Task: estimate the DFT-r2SCAN result for DyAlO<sub>3</sub> perovskite (remark: 4f levels left out).
Answer: distance to the convex hull 0.0 meV atom⁻¹ and crystallographic density D<sub>x</sub> 7.78 g/cm^3
In experiments on it, the density is 7.702 g/cm³ (perovskite, from unit-cell volume).

Task: estimate the DFT-r2SCAN result for Ag<sub>2</sub>Cr<sub>3</sub>NbS<sub>8</sub> (space group P222<sub>1</sub>, No. 17).
Answer: distance to the convex hull 10 meV atom⁻¹, cohesive energy per atom 4.17 eV per atom and crystallographic density D<sub>x</sub> 4.43 g/cm^3

Q: What does r2SCAN+rVV10 give for triclinic CsAuBr2Cl6 (space group P1, no. 1)?
A: The distance to the convex hull is 33 meV atom⁻¹, the cohesive energy per atom is 2.29 eV per atom, the crystallographic density D<sub>x</sub> is 3.77 g/cm^3 and the ΔH<sub>f</sub> (incl. SOC) is -0.751 eV per atom.

Q: What does DFT-r2SCAN give for Ba<sub>2</sub>Ag<sub>2</sub>CuZnF<sub>14</sub> (space group C2/c, No. 15)?
A: The distance to the convex hull is 57 meV atom⁻¹, the cohesive energy per atom is 3.78 eV per atom and the crystallographic density D<sub>x</sub> is 5.41 g/cm^3.

Q: What does r2SCAN+rVV10 give for K3Tb2ScS6 (space group C2/m) (remark: 4f levels left out)?
A: The distance to the convex hull is 9 meV atom⁻¹ and the crystallographic density D<sub>x</sub> is 3.77 g/cm^3.

Task: estimate the r2SCAN+rVV10 result for BeIn<sub>2</sub>Se<sub>4</sub> (space group I-42m, No. 121).
Answer: distance to the convex hull 0.0 meV atom⁻¹, cohesive energy per atom 3.61 eV per atom and crystallographic density D<sub>x</sub> 5.14 g/cm^3

Task: estimate the DFT-r2SCAN result for MgGa2SnN4 (space group I-42m).
Answer: distance to the convex hull 44 meV atom⁻¹, cohesive energy per atom 4.26 eV per atom, crystallographic density D<sub>x</sub> 5.59 g/cm^3 and ΔH<sub>f</sub> (incl. SOC) -0.531 eV per atom

Task: estimate the DFT-r2SCAN result for SrCuScS3 (space group C2/m).
Answer: distance to the convex hull 90 meV atom⁻¹, cohesive energy per atom 4.87 eV per atom and crystallographic density D<sub>x</sub> 3.97 g/cm^3

Task: estimate the r2SCAN+rVV10 result for C2H8N2S2Zn2 (space group Pbca).
Answer: distance to the convex hull 50 meV atom⁻¹, cohesive energy per atom 3.74 eV per atom and crystallographic density D<sub>x</sub> 2.55 g/cm^3

Q: What does DFT-r2SCAN give for Fr<sub>2</sub>RbPbF<sub>6</sub> (space group Fm-3m, No. 225)?
A: The distance to the convex hull is 30 meV atom⁻¹, the crystallographic density D<sub>x</sub> is 6.02 g/cm^3 and the ΔH<sub>f</sub> (incl. SOC) is -2.635 eV per atom.

Q: What does r2SCAN+U give for Ac3Ga2CrO9 (space group P-3m1)?
A: The distance to the convex hull is 2 meV atom⁻¹, the crystallographic density D<sub>x</sub> is 9.18 g/cm^3 and the ΔH<sub>f</sub> (incl. SOC) is -3.092 eV per atom.

Task: estimate the DFT-r2SCAN result for matlockite-type GdOCl.
Answer: distance to the convex hull 0.0 meV atom⁻¹, cohesive energy per atom 6.10 eV per atom and crystallographic density D<sub>x</sub> 6.62 g/cm^3